First-principles data

When BaSrIrO₄ (No. 107) is calculated with DFT-r2SCAN, the cell volume is 205.5 Å³ and the number of formula units Z is 2.

When B2 FeCo (No. 221) is calculated with DFT-r2SCAN, the conventional cell volume (Z = 1) is 22.80 Å³.

We ran DFT-r2SCAN on TlCl (Pm-3m) and found that its volume of the conventional unit cell (2 atoms) is 56.42 Å³.

We ran DFT-r2SCAN on rutile-type zirconium(IV) oxide and found that its unit cell volume (Z = 2) is 77.16 Å³.

We ran MACE-MPA-0 (machine-learned potential) on YFeNi₃Pt (No. 187) and found that its cell volume V (Z = 1) is 89.68 Å³.

We ran DFT-r2SCAN on As₄Te₃S₃ (No. 4) and found that its conventional cell volume is 581.8 Å³ and its number of formula units Z is 2.

We ran DFT-r2SCAN on BiAuO₂ (No. 62) and found that its volume of the unit cell (16 atoms) is 286.4 Å³.

We ran DFT-r2SCAN on Y₄PtPSe₂ (No. 10) and found that its unit-cell volume (Z = 1) is 192.4 Å³.

When La₂Co₂Ga (No. 127) is calculated with DFT-r2SCAN, the cell volume is 214.2 Å³ and the number of atoms in the cell is 10.

When Ge3Si2C (P3m1) is calculated with DFT-PBEsol, the cell volume is 109.3 Å³, the number of atoms in the cell is 6 and the volume per atom is 18.22 Å³.

We ran r2SCAN+rVV10 on TlIrCl₆ (No. 5) and found that its unit cell volume is 405.6 Å³ and its number of atoms in the cell is 16.

We ran PET-OMat-S (machine-learned potential) on Pt₄CoNi (No. 129) and found that its unit cell volume is 169.5 Å³ and its number of atoms in the cell is 12.

When Ti₃C₂P₂ (No. 164) is calculated with DFT-r2SCAN, the unit-cell volume (7 atoms) is 87.78 Å³.

When Ni3SnTe4 (P-3m1) is calculated with r2SCAN+rVV10, the conventional cell volume is 339.8 Å³ and the number of formula units Z is 2.

When K₂CaZrS₄ (No. 10) is calculated with DFT-r2SCAN, the unit-cell volume (8 atoms) is 198.6 Å³ and the volume per atom is 24.82 Å³.

When ZrNiSiH (No. 156) is calculated with DFT-r2SCAN, the unit cell volume (4 atoms) is 47.52 Å³.